Compound & Space group & Method & Result \\
\hline
MoSiTe$_3$ & R-3 & r2SCAN linear response & magnon bandwidth from linear-response theory 85 meV; Curie-Weiss temperature from linear response -435 K; magnon velocity v$_m$ calculated by the linear-response method 33.4 km/s \\
BaFe$_2$Se$_4$ & I4/m & r2SCAN linear response & magnon bandwidth from linear-response theory 227 meV; Curie-Weiss temperature from linear response -2092 K; magnon velocity v$_m$ calculated by the linear-response method 101.3 km/s; Néel temperature in the mean-field approximation (linear response) 1867 K \\
SrLaCuCoO5 & P4mm & r2SCAN linear response & magnon bandwidth from linear-response theory 510 meV; Curie-Weiss temperature from linear response -948 K; magnon velocity v$_m$ calculated by the linear-response method 66.4 km/s \\
KLuCo$_2$O$_5$ & P4/mmm & r2SCAN linear response & magnon bandwidth from linear-response theory 251 meV; Curie-Weiss temperature from linear response -1760 K; magnon velocity v$_m$ calculated by the linear-response method 81.2 km/s \\